tetragonal samarium gadolinium vanadium oxide SmGdV2O8 in I-4m2, #119 by r²SCAN => E_f -3.27 eV atom⁻¹
joegoldsteinite (MnCr2S4) by rVV10 => E_f -0.75 eV atom⁻¹